{"compound": "Al2 S5 Zn2", "space_group": "#4", "method": "r2SCAN", "highest linear electro-optical (Pockels) coefficient [pm/V]": 1.29, "maximum electro-optic figure of merit n³r [pm/V]": 14.0, "largest electro-optic n³r normalised to the permittivity along the field [pm/V]": 1.79}